LiSr₃MoO₆ in #15 by r²SCAN -> bulk modulus B0 103 GPa
orthorhombic LaScO₃(001) grown on orthorhombic MgB₇(010) by r2SCAN+rVV10 with HSE06 band edges -> hole barrier from the film into the substrate -2.32 eV, electron barrier from the substrate into the film 1.37 eV
ThAgPO in #129 by r²SCAN -> ωLO,max 566 cm^-1
NaAg₂PuBr₆ in #148 by r2SCAN+rVV10 -> theoretical energy band gap 1.10 eV
sarabauite (CaSb₁₀O₁₀S₆), missing oxygen atom, 8f (0.02, 0.17, 0.48), growth conditions giving the lowest defect formation energy by r2SCAN with HSE06 band edges (remark: further charges may be stable; The perfect crystal gains by a distortion that a defect or a carrier set off in another calculation, so it is probably unstable at 0 K, and these numbers are for the undistorted form) -> ΔHf (EF = E_VBM + Eg/2) 1.18 eV
Ta₂Pt₃S₈ in #55, temp. 300 K by r²SCAN -> cubic anharmonicity of the forces at classical thermal amplitudes as a percentage of the harmonic term 15, percent 4-phonon contribution to τ⁻¹ of heat-carrying phonons 5, wave-like tunneling share of κL in percent 1
BaZnCl₄ in #88 by r2SCAN+rVV10 -> E_f -2.23 eV atom⁻¹
half-Heusler NbIrGe in F-43m by HSE -> theoretical energy band gap 1.29 eV